r2SCAN run on Ti2Nb10InSn3 intermetallic [Pmmm, No. 47] finished: indium 5p occupation number per atom = 2.5, mean energy of the filled indium 5p states measured from the Fermi level = -2.48 eV, tin 5s occupation number per atom = 1.2, mean energy of the filled tin 5s states measured from the Fermi level = -8.34 eV, tin 5p occupation number per atom = 2.9, mean energy of the filled tin 5p states measured from the Fermi level = -3.20 eV
HSE06 run on K3Ca2BiO6 (potassium calcium bismuth oxide) [C2/m, No. 12] finished: calculated energy band gap = 3.34 eV